Simulation summary

We ran Boltzmann equation in r2SCAN+U on Zn2Ti3O8 [P4332] and found that its relative coherence contribution to the lattice thermal conductivity at room temperature (r2SCAN+U) is 6.64 %, its lattice thermal conductivity anisotropy κ$_{max}$/κ$_{min}$ at room temperature (r2SCAN+U, BTE) is 1.00, its minimum over directions of the lattice thermal conductivity κ$_l$ at room temperature from Boltzmann transport using r2SCAN with a Hubbard U correction is 8.96 W/mK, its mean relative phonon linewidth at room temperature (r2SCAN+U) is 2.3 % and its orientation-averaged phonon thermal conductivity at room temperature from r²SCAN+U Boltzmann transport calculations is 8.96 W/mK.